{"compound": "titanite-type NaTiO5P", "method": "r2SCAN", "field gradient Vzz (Na) [×10²¹ V/m²]": -1.45, "field gradient's asymmetry (Na)": 0.93, "quadrupole coupling size (Na) [MHz]": 3.65, "highest NQR line (Na) [MHz]": 2.07, "field gradient Vzz (Ti) [×10²¹ V/m²]": -11.0, "field gradient's asymmetry (Ti)": 0.25}